Simulation summary

## Li3Cr2TiO6 [P-1, triclinic]
r²SCAN+U results
hole effective mass mh* at 6° to the [1−1−1] axis: 2.3 m0
m* of holes at 26° from the normal to (100): 12 m0

## C18H20N4 [P-1]
r²SCAN+rVV10 results
hole effective mass mh* at 3° to the [110] axis: 1.8 m0
hole effective mass at 4 degrees from the direction perpendicular to the ab plane: 28 m0

## AlSbO3 [P2_12_12_1, orthorhombic]
r²SCAN+rVV10 results
b-axis hole mass mh,b: 3.1 m0
mh* (∥ c): 4.5 m0
mh* along a: 19 m0

## RbTiSeS2 [P-1]
r²SCAN+rVV10 results
hole effective mass at 18 degrees from the direction perpendicular to the ab plane: 0.58 m0
mh* (4° from b): 1.4 m0
hole effective mass mh* at 22° to the [10−1] axis: 49 m0

## C6H6N2S [P2_1/c, monoclinic]
r²SCAN+rVV10 results
mh* along a: 3.5 m0
b-axis hole mass mh,b: 21 m0

## Na2HgGeO4 [Pmn2_1, orthorhombic]
r2SCAN meta-GGA results
mh* (∥ c): 6.5 m0
mh* along a: 6.6 m0
b-axis hole mass mh,b: 35 m0

## Hf2ON2 [P1, triclinic]
r2SCAN meta-GGA results
hole effective mass mh* at 5° to the [110] axis: 1.0 m0
hole effective mass at 10 degrees from the direction perpendicular to the ab plane: 3.1 m0
hole effective mass mh* at 11° to the [1−10] axis: 4.6 m0

## Cs2CuNiCl6 [I4/mmm, tetragonal]
r²SCAN+U+rVV10 results
mh* (ab plane): 0.61 m0